First-principles data

Au7AgCuSn3 [Imm2] | r²SCAN | cell volume 443.3 Å³ | number of formula units Z 2
ordered Ba0.5Sr0.5TiO3 [Cm] | rigid-ion Morse (force field) (remark: doubtful) | unit cell volume 248.9 Å³ | number of atoms in the cell 20
Cs2TlCrF6 [Fm-3m] | LDA+U | conventional cell volume (Z = 4) 712.5 Å³ | volume per atom 17.81 Å³
body-centered cubic Li | GGA-PBE | unit-cell volume 40.46 Å³ | number of atoms in the cell 2
TiPtS2Se2 [P3m1] | HSE06+D3(BJ) | cell volume V (6 atoms) 115.4 Å³
Nb2W2CN [I-4m2] | SevenNet-l3i5 (machine-learned potential) | cell volume V 157.0 Å³ | number of formula units Z 2
ZnO [F-43m] | GGA-PBEsol | cell volume V 94.74 Å³ | number of atoms in the cell 8
Y2ZnSb4 [P-4m2] | HSE | volume of the conventional unit cell 183.1 Å³ | number of atoms in the cell 7
CdH [Fm-3m] | r²SCAN | cell volume V 108.8 Å³ | number of atoms in the cell 8 | volume per atom 13.60 Å³
TiBi [Pm-3m] | GGA-PBEsol | unit-cell volume (2 atoms) 41.91 Å³
Ge5SiC4 [R3m] | rev-vdW-DF2 | conventional cell volume (hexagonal axes) 416.0 Å³ | number of formula units Z 3 | volume per atom 13.87 Å³
C15 HfW2 [Fd-3m] | SevenNet-l3i5 (machine-learned potential) | cell volume V (24 atoms) 443.6 Å³